Simulation summary

Compound, Space group, Functional, Result
Br₆CsInNa₂, #146, r2SCAN+rVV10, field gradient Vzz (Cs) 7.42 ×10²¹ V/m²; field gradient's asymmetry (Cs) 0.00; quadrupole coupling size (Cs) 0.615 MHz; highest NQR line (Cs) 0.132 MHz; field gradient Vzz (In) -1.27 ×10²¹ V/m²; field gradient's asymmetry (In) 0.00
Al₄HfNi₂Sc, #38, r²SCAN, field gradient Vzz (Sc) -2.69 ×10²¹ V/m²; field gradient's asymmetry (Sc) 0.66; quadrupole coupling size (Sc) 14.3 MHz; highest NQR line (Sc) 2.93 MHz; field gradient Vzz (Hf) -18.4 ×10²¹ V/m²; field gradient's asymmetry (Hf) 0.56